First-principles data

| formula | symmetry | theory | result |
|---|---|---|---|
| In4BP2As3 | #160 | PBEsol | cell volume (hexagonal axes, 30 atoms) 725.2 Å³ |
| PtPd3Ge4 | #6 | SevenNet-l3i5 (machine-learned potential) | volume of the unit cell (Z = 1) 134.3 Å³ |
| In2PSb | P-4m2 | r2SCAN | unit cell volume (8 atoms) 241.6 Å³ |
| HfSnPtS2Se4 | #8 | rev-vdW-DF2 | cell volume V (18 atoms) 416.8 Å³ |
| Zr3TiNi4Ge4 | #215 | r2SCAN | cell volume V 195.4 Å³; number of atoms in the cell 12; volume per atom 16.28 Å³ |
| ZnPbF6 | #148 | SOGGA | unit cell volume (hexagonal axes, Z = 3) 337.3 Å³ |
| LiClF6 | R-3 | r2SCAN | conventional cell volume (hexagonal axes) 309.9 Å³; number of atoms in the cell 24 |
| Fe3Co5Pt | Imm2 | PBEsol | volume of the conventional unit cell 203.1 Å³; number of formula units Z 2; volume per atom 11.28 Å³ |
| Tl2Ca2USe6 | #12 | r2SCAN+rVV10 | cell volume 670.8 Å³; number of formula units Z 2 |
| NaNbS6 | #9 | r2SCAN | unit cell volume (32 atoms) 693.1 Å³ |
| Pb3S2Se | #71 | r2SCAN+rVV10 | unit-cell volume 325.5 Å³; number of formula units Z 2; volume per atom 27.12 Å³ |
| zircon-type HfSiO4 | - | vdW-DF3-opt2 | unit cell volume 259.9 Å³; number of formula units Z 4 |
| Sr2Eu2Sb2O | I4/mmm | r2SCAN+rVV10 | unit cell volume 407.5 Å³; number of formula units Z 2 |
| BaAg2GeS4 | #23 | PET-OMAD-S (machine-learned potential) | unit cell volume (Z = 2) 366.7 Å³; volume per atom 22.92 Å³ |
| TiMnP | #62 | PBE | cell volume V (12 atoms) 153.7 Å³ |
| Se2I | #12 | HSE06+D3(BJ) | unit-cell volume 350.6 Å³; number of formula units Z 4 |